DFT results

formula, space group, functional, result
Fr1 La1 O6 Se2, C2/c, DFT-r2SCAN, V_zz(Fr) -19.7 ×10²¹ V/m²; quadrupole asymmetry parameter for francium 0.35; V_zz(La) -10.2 ×10²¹ V/m²; quadrupole asymmetry parameter for lanthanum 0.63; abs(C_Q) for La 50.9 MHz; highest-frequency La NQR line 10.5 MHz
gold tin arsenide (AuSn2As), R-3m, DFT-r2SCAN, V_zz(Sn) -2.13 ×10²¹ V/m²; quadrupole asymmetry parameter for tin 0.00; V_zz(As) 0.81 ×10²¹ V/m²; quadrupole asymmetry parameter for arsenic 0.00; abs(C_Q) for As 6.12 MHz; highest-frequency As NQR line 3.06 MHz
C1 Fe2 Ge2 Sc2, C2/m, DFT-r2SCAN, V_zz(Sc) 1.37 ×10²¹ V/m²; quadrupole asymmetry parameter for scandium 0.93; abs(C_Q) for Sc 7.31 MHz; highest-frequency Sc NQR line 1.42 MHz; V_zz(Fe) -5.26 ×10²¹ V/m²; quadrupole asymmetry parameter for iron 0.38
TiV6Mo3 intermetallic, P2_1/m, DFT-r2SCAN, V_zz(Ti) -0.37 ×10²¹ V/m²; quadrupole asymmetry parameter for titanium 0.84; abs(C_Q) for Ti 2.23 MHz; highest-frequency Ti NQR line 0.442 MHz
rhodium antimonide (Rh4Sb), I4/m, DFT-r2SCAN, V_zz(Rh) -3.46 ×10²¹ V/m²; quadrupole asymmetry parameter for rhodium 0.15; V_zz(Sb) 5.03 ×10²¹ V/m²; quadrupole asymmetry parameter for antimony 0.00; abs(C_Q) for Sb 66.1 MHz; highest-frequency Sb NQR line 19.8 MHz
Ag2CuPdF6, P21/c, r2SCAN+U, V_zz(Ag) -3.19 ×10²¹ V/m²; quadrupole asymmetry parameter for silver 0.52; V_zz(Cu) -24.4 ×10²¹ V/m²; quadrupole asymmetry parameter for copper 0.03; abs(C_Q) for Cu 130 MHz; highest-frequency Cu NQR line 65.0 MHz
Cm4Zr3TiO14, R-3m, DFT-r2SCAN, V_zz(Zr) 12.5 ×10²¹ V/m²; quadrupole asymmetry parameter for zirconium 0.00; abs(C_Q) for Zr 53.2 MHz; highest-frequency Zr NQR line 16.0 MHz; V_zz(Ti) 4.19 ×10²¹ V/m²; quadrupole asymmetry parameter for titanium 0.00
ZrPt2Ag intermetallic, I4/mmm, DFT-r2SCAN, V_zz(Zr) -3.80 ×10²¹ V/m²; quadrupole asymmetry parameter for zirconium 0.00; abs(C_Q) for Zr 16.2 MHz; highest-frequency Zr NQR line 4.86 MHz; V_zz(Ag) -7.82 ×10²¹ V/m²; quadrupole asymmetry parameter for silver 0.00
Fe4Co8GaGe3, R-3m, DFT-r2SCAN, V_zz(Ga) 0.42 ×10²¹ V/m²; quadrupole asymmetry parameter for gallium 0.00; abs(C_Q) for Ga 1.74 MHz; highest-frequency Ga NQR line 0.870 MHz
CrRhPt2 intermetallic, I4/mmm, DFT-r2SCAN, V_zz(Rh) -4.56 ×10²¹ V/m²; quadrupole asymmetry parameter for rhodium 0.00
thallium tungsten fluoride (TlWF6), P-1, r2SCAN+U, V_zz(Tl) 3.83 ×10²¹ V/m²; quadrupole asymmetry parameter for thallium 0.56; V_zz(W) -25.9 ×10²¹ V/m²; quadrupole asymmetry parameter for tungsten 0.96
Y6AgGe2S14, P1, DFT-r2SCAN, V_zz(Ag) -5.78 ×10²¹ V/m²; quadrupole asymmetry parameter for silver 0.32
gold gallium telluride (AuGaTe2), P1, r2SCAN+rVV10, V_zz(Ga) 11.3 ×10²¹ V/m²; quadrupole asymmetry parameter for gallium 0.15; abs(C_Q) for Ga 46.8 MHz; highest-frequency Ga NQR line 23.5 MHz
WCoRuIr, Pmmm, DFT-r2SCAN, V_zz(Ru) 4.17 ×10²¹ V/m²; abs(C_Q) for Ru 46.3 MHz; highest-frequency Ru NQR line 13.9 MHz
Sc3Bi intermetallic, I4/mmm, DFT-r2SCAN, V_zz(Bi) 21.1 ×10²¹ V/m²; quadrupole asymmetry parameter for bismuth 0.00; abs(C_Q) for Bi 215 MHz; highest-frequency Bi NQR line 35.8 MHz
LaNiPtAl5, Imm2, DFT-r2SCAN, V_zz(La) 15.0 ×10²¹ V/m²; quadrupole asymmetry parameter for lanthanum 0.06; abs(C_Q) for La 74.8 MHz; highest-frequency La NQR line 16.0 MHz; V_zz(Ni) 1.37 ×10²¹ V/m²; quadrupole asymmetry parameter for nickel 0.74
Zr4Sn intermetallic, Imma, DFT-r2SCAN, V_zz(Sn) -3.16 ×10²¹ V/m²; quadrupole asymmetry parameter for tin 0.83
magnesium aluminum phosphide (Mg16Al12P), R3m, DFT-r2SCAN, V_zz(P) -6.52 ×10²¹ V/m²; quadrupole asymmetry parameter for phosphorus 0.00
sodium gold thorium telluride (Na2Au2ThTe4), C2/m, r2SCAN+rVV10, V_zz(Na) 0.26 ×10²¹ V/m²; quadrupole asymmetry parameter for sodium 0.10; abs(C_Q) for Na 0.664 MHz; highest-frequency Na NQR line 0.332 MHz; V_zz(Th) 13.6 ×10²¹ V/m²; quadrupole asymmetry parameter for thorium 0.74
VMoCo6 intermetallic, P4/mmm, DFT-r2SCAN, V_zz(V) -0.14 ×10²¹ V/m²; quadrupole asymmetry parameter for vanadium 0.00; abs(C_Q) for V 0.179 MHz; highest-frequency V NQR line 0.038 MHz; V_zz(Mo) 0.17 ×10²¹ V/m²; quadrupole asymmetry parameter for molybdenum 0.00
cesium magnesium chromium fluoride (CsMgCrF6), P312, r2SCAN+U, V_zz(F) 7.21 ×10²¹ V/m²; quadrupole asymmetry parameter for fluorine 0.45
Au4 Ge1 La2 Si3, P-4m2, DFT-r2SCAN, V_zz(La) 3.23 ×10²¹ V/m²; quadrupole asymmetry parameter for lanthanum 0.26; abs(C_Q) for La 16.1 MHz; highest-frequency La NQR line 3.42 MHz; V_zz(Ge) -9.33 ×10²¹ V/m²; quadrupole asymmetry parameter for germanium 0.00
vanadium molybdenum germanide (V3Mo3Ge2), R32, DFT-r2SCAN, V_zz(V) -0.76 ×10²¹ V/m²; quadrupole asymmetry parameter for vanadium 0.71; abs(C_Q) for V 0.957 MHz; highest-frequency V NQR line 0.194 MHz; V_zz(Mo) 7.54 ×10²¹ V/m²; quadrupole asymmetry parameter for molybdenum 0.05
Ti2In5 intermetallic, P4/mbm, DFT-r2SCAN, V_zz(Ti) 2.09 ×10²¹ V/m²; quadrupole asymmetry parameter for titanium 0.79; abs(C_Q) for Ti 12.5 MHz; highest-frequency Ti NQR line 2.50 MHz